Computed values

- Zn3BeSe4 in No. 215, point defect Cu_{Be}: the study of a defect (r²SCAN, against HSE06's band edges, with one trapped carrier's self-interaction removed) formation energy of the defect with the Fermi level at mid-gap, under growth conditions that favour it -0.16 eV
- NbVN2 in No. 156, using the NbAlN2 cell parameters: r²SCAN basal-plane resistivity scaling figure of merit (ρ0λ) 16.68 10⁻¹⁶ Ω m², c-axis resistivity scaling figure of merit (ρ0λ) 11.63 10⁻¹⁶ Ω m²
- LiAgCdGeS4 in No. 82: r²SCAN K0 50 GPa
- NbTiMo2Si4 in No. 6: GGA-PBEsol (remark: without LO-TO splitting) ω_max(Γ) 455 cm^-1